Simulation summary

We ran HSE06 with independent particles, at 589 nm on magnesium orthogermanate in Fd-3m (wavelength: 589) and found that its index of refraction at λ = 589 nm (HSE06, if hν is below the direct bandgap) is 1.74 and its refractive-index anisotropy Δn at 589 nm from the HSE06 electronic structure (when below the direct energy gap) is 0.000.